Computed values

With r²SCAN+rVV10 and r²SCAN, we obtain for Na2AuBi (Cmcm) an effective LO phonon energy ħω_LO of 15 meV.

With r2SCAN, we obtain for CoGaGe$_2$ (Cmcm) a bulk resistivity times mean free path along the axis where the product is largest of 29.5 ×10⁻¹⁶ Ω m².

Calculations on Y2PtGa3 (Fmmm) with r2SCAN yield a ΔE$_f$ of -0.96 eV atom⁻¹.

With r²SCAN+rVV10, we obtain for the (110) surface of chalcopyrite CuInS2 (I-42d) a surface energy σ of 0.66 J m-2.

With r²SCAN+SOC, we obtain for Ba$_2$Pt$_6$GaAs(11$\bar{2}$0) (R$\bar{3}$m) (6.7-Å-thick slab) (remark: doubtful: it includes the strain energy of another functional's geometry) a surface energy σ of 0.94 J m-2.

With r2SCAN, we obtain for LaSb$_5$O$_{12}$ (R$\bar{3}$m) a position of the strongest Raman peak of 189 cm⁻¹, a percentage of the total Raman spectral area in the strongest line of 33, an absolute Raman scattering efficiency of the strongest line of 290 ×10⁻⁹ per cm per sr, a total Raman scattering efficiency of 870 ×10⁻⁹ per cm per sr and an average electronic permittivity ε$_{el}$ of 4.09.

Calculations on Tl3CdMn2Cl9 (P-3m1) with r²SCAN+U+rVV10 yield an effective mass of holes in the a–b plane of 3.6 m_0 and an effective mass of holes in the c direction of 12 m_0.

With r²SCAN+rVV10 shifted to the HSE06 gap, we obtain for KTlAgCl$_6$ (C2) a refractive index extrapolated to infinite wavelength of 1.92, an ε$_∞$ of 3.68, a n at 589 nm of 2.01, a long-wavelength refractive-index anisotropy of 0.251, a Δn at 589 nm of 0.580 and an E$_{onset}$ (direct absorption, α = 1/μm) of 1.73 eV.

Calculations on Y$_5$NiS$_4$ (C2/m) with r2SCAN yield a bulk resistivity times mean free path along the axis where the product is largest of 45.2 ×10⁻¹⁶ Ω m².

With r2SCAN, we obtain for Na2AgSiO4 (C2/c) a calculated band gap E$_g$ of 0.62 eV.

With r2SCAN, we obtain for LaCuGe$_2$ (Cmcm) a free-carrier plasma frequency of 3.6 eV, a root mean square electron velocity on the Fermi surface of 0.60 ×10⁶ m/s, a sum of the spin-up and spin-down DOS at the Fermi energy of 0.27 per eV per atom, a λ$_e$-ph of 0.40, a λ$_{tr}$ of 0.41 and a phonon energy at 50% of the integrated transport EPC strength λ$_{tr}$ of 11 meV.

Calculations on Mo$_2$Fe$_3$Co (P6$_3$/mmc) with r2SCAN yield an average interband contribution to Im(ε) in the 800–2500 nm range of 49.

Calculations on Cs$_2$Ag$_2$HfTe$_4$ (C222) with r²SCAN+rVV10 shifted to the HSE06 gap yield a refractive index extrapolated to infinite wavelength of 2.45, an ε$_∞$ of 6.02, a n at 589 nm of 2.70, a long-wavelength refractive-index anisotropy of 0.024, a Δn at 589 nm of 0.030 and an E$_{onset}$ (direct absorption, α = 1/μm) of 2.70 eV.

With PET-MAD-S 1.6 (machine-learned potential), we obtain for CuBiOTe (P4/nmm) (+0.75% uniaxial strain along [100]) a minimum optical phonon frequency ω$_{min}$ at the Γ point (imaginary modes negative) of 36.88 cm⁻¹.

Calculations on Ga$_6$NP$_2$As$_3$ (Pm) with r2SCAN yield a cell parameter a of 6.628 Å, a lattice constant b of 3.825 Å and a cell parameter along the c axis of 9.349 Å.

Calculations on Y$_3$ScS$_4$ (Cmmm) with r2SCAN yield a CIE L* of 89, an a* of -4, a CIELAB b* (+ yellow, − blue) of 35 and a chroma in the CIE L*a*b* colour space of 35.